Simulation summary

Compound & Symmetry & System & Theory & Remark & Result \\
\hline
Mn$_{0.5}$Ca$_{1.5}$SiO$_{4}$ & Pnma, No. 62 & chemically disordered alloy & r²SCAN+U & - & formation energy from the elements -3.2 eV/atom \\
C10H10Cl4N2Zn & P21/c & - & r²SCAN+D3(BJ) & - & calculated bandgap energy 2.5 eV \\
amorphous LaAlO3 & - & C on O's site, mean over sites & HSE06 & this method failed its lab check; a learned potential made the glass & charge-state transition level (2+/1+) referenced to the VBM 2.85 eV; charge-state transition level (2+/1+) under the CBM 2.41 eV; charge-state transition level (1+/0) referenced to the VBM 3.65 eV; charge-state transition level (1+/0) under the CBM 1.61 eV; charge-state transition level (0/1-) referenced to the VBM 3.48 eV; charge-state transition level (0/1-) under the CBM 1.79 eV \\
Hf$_{2}$RhZn & Fm$\bar{3}$m, No. 225 & - & optPBE-vdW & - & lowest Γ-point phonon frequency excluding acoustic modes (imaginary reported as negative) 76.26 1/cm \\